| Crystal | Symmetry | Functional | Remark | Net magnetic moment [μB/atom] |
|---|---|---|---|---|
| Ho2Sc3Se2S4 | C2/m, No. 12 | revTPSS | 4f moments left out | 0.00 |